First-principles data

NiTiP2O8 in R3, rhombohedral was studied in r²SCAN+U, where its mean Bader basin volume V_Bader of Ni equals 9.7 Å^3, its mean Bader basin volume V_Bader of Ti equals 6.8 Å^3, its mean Bader basin volume V_Bader of P equals 2.8 Å^3 and its mean Bader basin volume V_Bader of O equals 14.9 Å^3.

MoBiAgO5 in C2/c, monoclinic was studied in r2SCAN meta-GGA, where its mean Bader basin volume V_Bader of Ag equals 25.4 Å^3, its mean Bader basin volume V_Bader of Bi equals 18.4 Å^3, its mean Bader basin volume V_Bader of Mo equals 11.8 Å^3 and its mean Bader basin volume V_Bader of O equals 18.7 Å^3.

CrMgSi2O6 in C2/c, monoclinic was studied in r²SCAN+U, where its mean Bader basin volume V_Bader of Mg equals 5.0 Å^3, its mean Bader basin volume V_Bader of Cr equals 9.8 Å^3, its mean Bader basin volume V_Bader of Si equals 2.8 Å^3 and its mean Bader basin volume V_Bader of O equals 14.3 Å^3.

InAg2TlTe4 in I-4, tetragonal was studied in r²SCAN+rVV10, where its mean Bader basin volume V_Bader of Tl equals 30.0 Å^3, its mean Bader basin volume V_Bader of Ag equals 25.6 Å^3, its mean Bader basin volume V_Bader of In equals 25.0 Å^3 and its mean Bader basin volume V_Bader of Te equals 41.4 Å^3.

Within r2SCAN meta-GGA, In6AgRhBa2 in P-3m1, trigonal is found to have a mean Bader basin volume V_Bader of Ba of 28.3 Å^3, a mean Bader basin volume V_Bader of Rh of 21.6 Å^3, a mean Bader basin volume V_Bader of Ag of 22.8 Å^3 and a mean Bader basin volume V_Bader of In of 28.8 Å^3.

Within r2SCAN meta-GGA, Ba3AlSn2 in Pnma is found to have a mean Bader basin volume V_Bader of Ba of 33.9 Å^3, a mean Bader basin volume V_Bader of Al of 27.7 Å^3 and a mean Bader basin volume V_Bader of Sn of 53.8 Å^3.

GaBiTe3 in P21/m, monoclinic was studied in r²SCAN+rVV10, where its mean Bader basin volume V_Bader of Bi equals 28.9 Å^3, its mean Bader basin volume V_Bader of Ga equals 18.0 Å^3 and its mean Bader basin volume V_Bader of Te equals 44.9 Å^3.

Ca2CoPt3Ge4 in P-4m2 was studied in r2SCAN meta-GGA, where its mean Bader basin volume V_Bader of Ca equals 13.4 Å^3, its mean Bader basin volume V_Bader of Co equals 14.9 Å^3, its mean Bader basin volume V_Bader of Pt equals 24.6 Å^3 and its mean Bader basin volume V_Bader of Ge equals 16.7 Å^3.

Within r²SCAN+U+rVV10, FeCs4O3 in P-1, triclinic is found to have a mean Bader basin volume V_Bader of Cs of 34.1 Å^3, a mean Bader basin volume V_Bader of Fe of 16.1 Å^3 and a mean Bader basin volume V_Bader of O of 18.1 Å^3.

LiTi3NbP6O24 in R3, rhombohedral was studied in r2SCAN meta-GGA, where its mean Bader basin volume V_Bader of Li equals 4.3 Å^3, its mean Bader basin volume V_Bader of Ti equals 6.7 Å^3, its mean Bader basin volume V_Bader of Nb equals 8.8 Å^3, its mean Bader basin volume V_Bader of P equals 2.8 Å^3 and its mean Bader basin volume V_Bader of O equals 16.3 Å^3.

NbVMoO6 in C2/c was studied in r²SCAN+U, where its mean Bader basin volume V_Bader of Nb equals 8.9 Å^3, its mean Bader basin volume V_Bader of V equals 7.7 Å^3, its mean Bader basin volume V_Bader of Mo equals 10.8 Å^3 and its mean Bader basin volume V_Bader of O equals 12.0 Å^3.

Mo6NbTa in Amm2, orthorhombic was studied in r2SCAN meta-GGA, where its mean Bader basin volume V_Bader of Ta equals 15.4 Å^3, its mean Bader basin volume V_Bader of Nb equals 14.5 Å^3 and its mean Bader basin volume V_Bader of Mo equals 16.5 Å^3.